- MnTiSr₂O₆ (space group P4/mmm, #123): SevenNet-l3i5+D3(BJ) (machine-learned potential) (remark: not the ground state) conventional cell volume (Z = 1) 116.4 Å³
- ordered BeSe₀.₅Te₀.₅ (space group I4̄2d, #122): PET-MAD-S 1.6 (machine-learned potential) conventional cell volume (16 atoms) 316.3 Å³
- InAlN2 (space group P-6m2): MACE-MPA-0 (machine-learned potential) conventional cell volume 51.95 Å³, number of formula units Z 1
- Ni2NbO3F3 (space group Pmn21): r2SCAN+U conventional cell volume (Z = 2) 205.9 Å³
- CuTlTe₂ (space group P4/nmm, #129): r2SCAN+rVV10 conventional cell volume (Z = 2) 223.7 Å³
- Cd2Pb3S3Se2 (space group Imm2): PBEsol conventional cell volume 637.5 Å³, number of formula units Z 2
- Ag: optB88-vdW conventional cell volume (4 atoms) 72.03 Å³
- chalcopyrite GaCuSe₂: PBEsol+D3 conventional cell volume 341.2 Å³, number of atoms in the cell 16
- In2S3 (space group R-3c): r2SCAN conventional cell volume (hexagonal axes, 30 atoms) 669.0 Å³, volume per atom 22.30 Å³
- Tb₂SmRb₃Te₆ (space group C2/m, #12): r2SCAN+rVV10 conventional cell volume (Z = 2) 893.5 Å³
- Sn₂Pb₂S₂TeSe (space group P4/mmm, #123): PET-OMAD-S (machine-learned potential) conventional cell volume 220.1 Å³, number of formula units Z 1
- PbSi3Ge4 (space group P3m1): PBE conventional cell volume 195.2 Å³, number of formula units Z 1